Computed values

According to r²SCAN+U, monoclinic Ag2CuFeO4 (P2/m) has a heat of formation of -0.82 eV/atom.

At the r²SCAN+rVV10 level, tetragonal GeO2(100)/ScN(100) shows a work of interfacial separation of 0.67 J/m2, a shortest distance across the interface of 2.25 Å and an interface dipole potential step ΔV of 2.39 eV.

At the HSE06 level, tetragonal BaSr2In2O6 (I4mm) shows a calculated band gap Eg of 2.18 eV.

According to RS-DDH, orthorhombic Tl2ICl (Amm2) (biaxially strained by +0.5% in the (001) plane) has a calculated lowest direct bandgap of 2.634 eV.

At the HSE06 level, monoclinic Tl2CeBr2Cl4 (C2/m) shows a calculated band gap Eg of 2.55 eV.

According to r²SCAN with HSE06 band edges, the point defect Si_Sb in orthorhombic Ca2Sb2O7 (Imma) (4d site at (0.25, 0.25, 0.75), at the chemical potential limit giving the lowest defect formation energy) (remark: further charges may be stable) has a formation energy in the 0 charge state with the Fermi level at the valence band maximum of 2.29 eV and a formation energy in the -1 charge state with the Fermi level at the valence band maximum of 3.70 eV.

According to PBEsol, the neutral point defect Va_Ti in a sheet of HfTiSnS6 (periodic cell with 36 atoms) has an ionization potential of 6.31 eV.

At the r²SCAN+D3(BJ) level, the neutral point defect Va_Te in monoclinic La4SbAs2Te (P2/m) (32-atom cell, chemical potentials of the pure elements) shows an E_f of 4.77 eV.

At the r²SCAN+U level, monoclinic SrCr(AsO4)2 (C2/m) shows an energy above the convex hull of 50 meV/atom and a density of 4.36 g/cc.

According to r²SCAN+rVV10, Cs2GeI2Cl4 (I4/mmm) has an electric field gradient Vzz at Cl of 19.2 ×10²¹ V/m², an EFG asymmetry parameter η at the Cl site of 0.08, an absolute value of eQV_zz/h at the chlorine nucleus of 37.9 MHz and a highest zero-field quadrupole resonance frequency of the Cl nuclei of 18.9 MHz.

At the HSE06 level, hexagonal GeSb4Te7 (P-3m1) shows a calculated min. direct gap of 0.59 eV.

According to r2SCAN, rhombohedral Ta2W4Mo (R-3m) has a mean net atomic charge of Ta from Bader analysis of 0.74 e, a mean net atomic charge of W from Bader analysis of -0.29 e and a mean net atomic charge of Mo from Bader analysis of -0.30 e.

At the HSEsol level, rhombohedral MgZnO2 (R-3m) shows a mean atomic volume of 9.3 Å³/atom.

At the optPBE-vdW level, PrAuGe (P63mc) shows a total magnetic moment per atom of 0.70 μB/atom.

According to r2SCAN, tetragonal Li2TiF6 (P4_2/mnm) has a G of 33 GPa and a Young's modulus (Y) of 83 GPa.

At the r2SCAN level, triclinic Ag5CuF6 (P-1) shows a Fermi-level density of states of 0.20 per eV per atom.

According to r²SCAN + SOC, Ca2AuN (Cmcm) (remark: The undoped crystal's own electrons and holes change the coefficient by 10 μV/K or more up to 10²⁰ per cm³ at 300 K, up to 10²⁰ at 600 K and up to 10²¹ at 900 K, and the second set's often at heavier doping and lower temperature too. Those values, of which some even have their sign reversed, hang on the overlap, and on giving electrons and holes the same relaxation time. r2SCAN can close a real gap. HSE06 gives these bands no gap) has a thermoelectric power of the undoped crystal parallel to the a axis at 300 K of 67 uV/K, a thermoelectric power of the undoped crystal parallel to the a axis at 600 K of 14 uV/K, a thermoelectric power of the undoped crystal parallel to the a axis at 900 K of -23 uV/K, a Sb (undoped, 300 K) of 126 uV/K, a Sb (undoped, 600 K) of 90 uV/K and a Sb (undoped, 900 K) of 24 uV/K.

According to r²SCAN+rVV10, triclinic C14H13BN6ORuS (P-1) has a hole mass 18° off [1−10] of 23 m_e.

At the the study of a defect (r²SCAN, along one configuration coordinate) level, the point defect Na_Ca in cubic Ca3P2 (Ia-3) shows a room-temperature linewidth of the acceptor emission band of 0.32 eV and a Huang-Rhys factor of the defect of 10.8.

At the r2SCAN level, the B 1s photoelectron line of rhombohedral B13C2 (R-3m) (reference: ZrB2, in space group 191) shows a BE relative to EF of 186.22 eV, a core-level shift of -1.68 eV, an initial-state core-level shift of -1.89 eV and a BE shift due to core-hole screening of 0.20 eV.

According to r²SCAN+rVV10, monoclinic In5AsSe6 (C2) has a mean atomic volume of 28.9 Å³/atom.

According to r2SCAN, orthorhombic Ca2BiO2(AsO4) (Cmc2_1) has a calculated band gap Eg of 3.80 eV.

According to r2SCAN, tetragonal CeZrGe2O8 (I-4m2) has an energy above the convex hull of 53 meV/atom, an energy of cohesion of 6.08 eV/atom and a density of 5.52 g/cc.

At the r2SCAN level, trigonal PdRhIrO6 (P-31c) shows an electric field gradient Vzz at Rh of 0.33 ×10²¹ V/m², an EFG asymmetry parameter η at the Rh site of 0.00, an electric field gradient Vzz at O of -9.99 ×10²¹ V/m², an EFG asymmetry parameter η at the O site of 0.64, an absolute value of eQV_zz/h at the oxygen nucleus of 6.19 MHz and a highest zero-field quadrupole resonance frequency of the O nuclei of 1.74 MHz.

According to r²SCAN with HSE06 band edges, the point defect Va_Sr in PbFCl-type SrClF (in the growth limit that most favours this defect) has a formation energy in the +2 charge state with the Fermi level at the valence band maximum of 3.31 eV, a formation energy in the +1 charge state with the Fermi level at the valence band maximum of 3.97 eV, a formation energy in the 0 charge state with the Fermi level at the valence band maximum of 4.75 eV, a formation energy in the -1 charge state with the Fermi level at the valence band maximum of 6.61 eV and a formation energy in the -2 charge state with the Fermi level at the valence band maximum of 8.03 eV.

According to HSE06 + SOC, BiS2 (C2/m) has a Seebeck coefficient S of the undoped material at 600 K of 129 uV/K and a Seebeck coefficient S of the undoped material at 900 K of 132 uV/K.

According to r2SCAN, orthorhombic HfRhP (Pnma) has a R(450 nm) of 49 %, a R(550 nm) of 54 %, a R(633 nm) of 54 % and a R(650 nm) of 54 %.

According to r²SCAN and HSE06, monoclinic CuMg5O6 (C2/m) has a highest polar LO phonon frequency of 714 cm⁻¹.

According to SevenNet-0 (machine-learned potential), tetragonal Hf4Co (I4/m) (at 6 GPa) (remark: without LO-TO splitting) has a highest phonon wavenumber at q = 0 (without LO–TO splitting) of 131 cm⁻¹.

At the r²SCAN+rVV10 level, the point defect As_Te (site 2 of 2) in trigonal W2S2SeTe (P3m1) (1 in every 6 substituted) shows a calculated electronic gap between occupied and empty levels of 0.000 eV.

According to r2SCAN, monoclinic SrMg3Si2 (C2/m) (remark: without LO-TO splitting) has a highest phonon wavenumber at q = 0 (without LO–TO splitting) of 364 cm⁻¹.

At the r2SCAN level, orthorhombic Y4Sb3S (Pmm2) (biaxially strained by +1.5% in the (100) plane) shows a lattice constant a of 4.212 Å, a b-axis length of 7.401 Å, a unit-cell parameter c of 7.492 Å, a density of 5.353 g/cc, a mean distance to the closest neighbouring atom of 3.056 Å and a minimum first-shell distance around Y of 3.027 Å.